{"compound": "GaRhAg2", "space_group": "P4/mmm, No. 123", "method": "r2SCAN meta-GGA", "energy above hull [meV/atom]": 231, "cohesive energy [eV/atom]": 3.64, "states at Fermi level [per eV per atom]": 0.21, "unenhanced Sommerfeld coefficient [mJ/(mol K²)]": 2.00, "density [g/cm³]": 10.38}
{"compound": "PdFeNi2O6", "space_group": "R3, No. 146", "method": "r2SCAN+U", "energy above hull [meV/atom]": 55, "states at Fermi level [per eV per atom]": 0.21, "unenhanced Sommerfeld coefficient [mJ/(mol K²)]": 4.9, "density [g/cm³]": 6.22}
{"compound": "Al8Fe4Gd", "space_group": "I4/mmm, No. 139", "method": "r2SCAN meta-GGA", "energy above hull [meV/atom]": 0.0, "cohesive energy [eV/atom]": 4.33, "states at Fermi level [per eV per atom]": 0.46, "unenhanced Sommerfeld coefficient [mJ/(mol K²)]": 14.0, "density [g/cm³]": 5.19}
{"compound": "Co4LaGe6", "space_group": "I-42m, No. 121", "method": "r2SCAN meta-GGA", "energy above hull [meV/atom]": 56, "cohesive energy [eV/atom]": 4.45, "states at Fermi level [per eV per atom]": 0.44, "unenhanced Sommerfeld coefficient [mJ/(mol K²)]": 11.4, "density [g/cm³]": 7.86}
{"compound": "IrRhV2", "space_group": "P4/mmm, No. 123", "method": "r2SCAN meta-GGA", "energy above hull [meV/atom]": 51, "cohesive energy [eV/atom]": 5.96, "states at Fermi level [per eV per atom]": 1.02, "unenhanced Sommerfeld coefficient [mJ/(mol K²)]": 9.64, "density [g/cm³]": 12.18, "formation energy with spin-orbit coupling [eV/atom]": -0.479}
{"compound": "Sn4USe7", "space_group": "Cm, No. 8", "method": "r2SCAN+rVV10", "energy above hull [meV/atom]": 48, "cohesive energy [eV/atom]": 3.91, "states at Fermi level [per eV per atom]": 0.31, "unenhanced Sommerfeld coefficient [mJ/(mol K²)]": 8.9, "density [g/cm³]": 6.12, "formation energy with spin-orbit coupling [eV/atom]": -0.678}
{"compound": "Cs3Ag2PbBr9", "space_group": "P-3m1", "method": "r2SCAN+rVV10", "energy above hull [meV/atom]": 18, "cohesive energy [eV/atom]": 2.89, "states at Fermi level [per eV per atom]": 0.34, "unenhanced Sommerfeld coefficient [mJ/(mol K²)]": 12.2, "density [g/cm³]": 5.10, "formation energy with spin-orbit coupling [eV/atom]": -1.198}
{"compound": "Zn5Pt6Ti", "space_group": "C2/m, No. 12", "method": "r2SCAN meta-GGA", "energy above hull [meV/atom]": 3, "cohesive energy [eV/atom]": 4.56, "states at Fermi level [per eV per atom]": 0.24, "unenhanced Sommerfeld coefficient [mJ/(mol K²)]": 6.8, "density [g/cm³]": 14.88, "formation energy with spin-orbit coupling [eV/atom]": -0.692}